When orthorhombic Er6Co2Ga (Immm) is calculated with r2SCAN, the Curie Weiss temperature without 4f moments is 203 K.